First-principles data

crystal, space group, case, functional, result
Ta3B4, Immm, at 600 K, DFT-r2SCAN, median phonon mean free path for heat conduction 52 nm; v_median of heat-carrying phonons 3.1 km s⁻¹; median phonon lifetime (heat-carrying modes) 17 ps
monoclinic Zn2Ca2S3Se, "Pm, #6", -, DFT-PBEsol, lowest zone-centre optic mode frequency (negative when imaginary) 41.78 1/cm; average electronic part of the relative permittivity 5.396; isotropically averaged refractive index n(λ → ∞) 2.323
orthorhombic GaZnZrMg, "Pmmm, #47", -, DFT-r2SCAN, "Ga 4p electron count per atom (filled states) 2.9; gallium 4p band centre (filled states only, Fermi level at zero) -2.60 eV"
Rb3HoSc2Te6, C2/m, -, r2SCAN+rVV10, formation energy -1.53 eV per atom
monoclinic NpCs3F6, "C2/m, #12", 237Np Mössbauer spectroscopy, DFT-r2SCAN, isomer shift at Np nuclei (NpAl2 standard) 34 mm/s
trigonal Pu2H3Cl, "P-3m1, #164", -, DFT-r2SCAN, "Cl 3p electron count per atom (filled states) 5.2; chlorine 3p band centre (filled states only, Fermi level at zero) -7.01 eV"
cubic ZnCuYCa, "F-43m, #216", -, DFT-r2SCAN, ħω_p 4.77 eV; √⟨v_F²⟩ 5.58 ×10⁵ m/s; figure of merit ρ_0λ 12.9 ×10⁻¹⁶ Ω m²
orthorhombic ZnSr2S3, "Pnma, #62", -, DFT-r2SCAN, mean longitudinal optical phonon energy 34 meV